Simulation summary

1. Mg2Zn3Te2O3 (P1): DFT-PBEsol cell volume (Z = 1) 171.3 Å³
2. NiAl6 (I4/mmm): DFT-PBEsol unit cell volume (Z = 2) 209.1 Å³
3. NH4SnBr3 (P21): r2SCAN+rVV10 unit cell volume 341.3 Å³, number of formula units Z 2, volume per atom 18.96 Å³
4. Nb2CSb (R-3m): DFT-PBEsol unit cell volume (hexagonal axes, 12 atoms) 188.1 Å³
5. ScPb2BiO6 (Fm-3m): MACE-MPA-0 (machine-learned potential) volume of the unit cell (Z = 4) 586.4 Å³
6. MgY2Au (P4/mmm): DFT-HSE06 unit cell volume 100.2 Å³, number of atoms in the cell 4
7. tetragonal WO3 (P4/ncc): DFT-PBEsol unit cell volume 217.7 Å³, number of atoms in the cell 16, volume per atom 13.61 Å³
8. C2H6MnO6S (Fddd): r2SCAN+U+rVV10 conventional cell volume 2301 Å³, number of atoms in the cell 256
9. In3N2Sb (P31m): PET-OMAD-S (machine-learned potential) unit cell volume (12 atoms) 247.6 Å³
10. VSi2O6 (C2/c): DFT-HSE06 cell volume (36 atoms) 407.2 Å³
11. LiAlTe2 (R-3m): optB88-vdW cell volume (hexagonal axes) 301.4 Å³, number of atoms in the cell 12
12. CsCdCl2Br (P4/mmm): B3LYP cell volume V 163.4 Å³, number of atoms in the cell 5
13. CaSnCd2O4 (Pmm2): SOGGA (remark: doubtful: it relaxed to a cell whose proportions differ from the given one's by over 8%) unit-cell volume (Z = 1) 137.7 Å³, volume per atom 17.21 Å³
14. Ac2NiMnO6 (R-3): r2SCAN+U unit cell volume (hexagonal axes, Z = 3) 364.5 Å³
15. cubic ZnTe: DFT-r2SCAN cell volume 228.6 Å³, number of atoms in the cell 8, volume per atom 28.58 Å³
16. MoP (P-6m2): DFT-r2SCAN volume of the conventional unit cell (2 atoms) 28.94 Å³
17. hexagonal diamond Si: CHGNet 0.3.0 (machine-learned potential) conventional cell volume (4 atoms) 81.29 Å³
18. Ti2MoCN2 (I4/mmm): DFT-PBEsol conventional cell volume 115.4 Å³, number of formula units Z 2
19. ScMoGa6 (Cmmm): DFT-r2SCAN cell volume V (16 atoms) 252.6 Å³
20. Au4Zn4Ge (I4/mmm): r2SCAN+SOC volume of the conventional unit cell (18 atoms) 288.5 Å³
21. SiSn (Pmma): DFT-PBE cell volume V 110.7 Å³, number of formula units Z 2
22. Y4RuRh (I41/amd): DFT-r2SCAN cell volume (24 atoms) 619.7 Å³
23. ThNTe3 (P4/nmm): r2SCAN+rVV10 volume of the unit cell 288.2 Å³, number of atoms in the cell 10, volume per atom 28.82 Å³
24. HgZn2BeTe4 (P-42m): r2SCAN+rVV10 unit cell volume (8 atoms) 224.6 Å³